DFT results

1. BaAuP (P213): r2SCAN+rVV10 effective mass of electrons 0.52 m_e
2. ordered Sn0.25Si0.75O2 (C2): PBE+D3 effective mass of electrons 0.75 m_e
3. Al2 N4 Sc1 Y1 (P4mm): r2SCAN (remark: doubtful) effective mass of electrons 0.28 m_e
4. cubic perovskite CsHgF3 (Pm-3m): revPBE effective mass of electrons 0.32 m_e
5. zinc-blende indium phosphide (F-43m), ε_biax = +0.75% in the (001) plane: LDA effective mass of electrons 0.03 m_e; vs experiment: unstrained InP (F-43m): electron mass = 0.08 m_e (300 K)
6. Rb4Ca3CdCl12 (Im-3m), +0.75% uniaxial strain along [001]: LDA effective mass of electrons 0.45 m_e
7. F3 La2 Lu2 N3 (Pm), ε_biax = -2% in the (001) plane: r2SCAN effective mass of electrons 0.77 m_e
8. Mg3Zn2O5 (R-3m), at 2 GPa: PBE effective mass of electrons 0.31 m_e
9. titanium orthosilicate (I-4m2): PBEsol+U (remark: doubtful) effective mass of electrons 1.21 m_e
10. Ga3 In1 Mg2 O8 (R-3m), ε_biax = +1.6% in the (0001) plane: PBEsol effective mass of electrons 0.26 m_e
11. Ba1 N2 Ra1 Zn1 (P4/mmm), carriers: both: HSE06 with spin-orbit coupling where it matters effective mass of electrons 0.67 m_e
12. zinc silicon nitride (P3m1): PBE+D3(BJ) effective mass of electrons 0.29 m_e
13. half-Heusler TaFeSb (F-43m): WC effective mass of electrons 0.34 m_e
14. silica (Pna2_1), under uniaxial strain of -1.5% in the [001] direction: PW91 effective mass of electrons 0.69 m_e; vs experiment: SiO2 (amorphous): electron mass = 0.5 m_e (film, tunnelling effective mass, thermally grown thin oxide, Fowler-Nordheim tunnelling)
15. cubic boron arsenide: GFN1-xTB (tight binding) effective mass of electrons 0.35 m_e
16. zinc-blende Si0.5Ge0.5, at 2 GPa: optB86b-vdW effective mass of electrons 0.27 m_e
17. Na2 P2 S6 Tl2 (C2/m): r2SCAN+rVV10 effective mass of electrons 0.51 m_e
18. rutile tin dioxide: r2SCAN effective mass of electrons 0.21 m_e; vs experiment: electron mass = 0.3 m_e (density-of-states)
19. ordered ZnS0.5Te0.5 (R3m), under uniaxial strain of -1% in the [0001] direction: LDA effective mass of electrons 0.12 m_e
20. Cs2Hg3Sn2S8 (P-1): r2SCAN+rVV10 effective mass of electrons 0.34 m_e
21. ordered Cd0.5Zn0.5Te (P-4m2): r2SCAN effective mass of electrons 0.10 m_e
22. CsAu (Pm-3m), +2.4% biaxial strain in the (110) plane: LDA (remark: doubtful) effective mass of electrons 0.22 m_e
23. BN (Fmm2), at 4 GPa: rev-vdW-DF2 effective mass of electrons 0.45 m_e
24. Mg1 O3 Zn2 (I4/mmm), under uniaxial strain of -2.25% in the [001] direction: MS2 effective mass of electrons 0.23 m_e